DFT results

We ran DFT (PBEsol) on monoclinic Al$_3$PAsSb (space group Cm, No. 8) and found that its unit-cell volume is 287.5 Å³ and its number of atoms in the cell is 12.

We ran HSE06 hybrid DFT on hexagonal InAuO$_2$ (space group P6$_3$/mmc, No. 194) and found that its unit cell volume is 118.0 Å³, its number of atoms in the cell is 8 and its volume per atom is 14.74 Å³.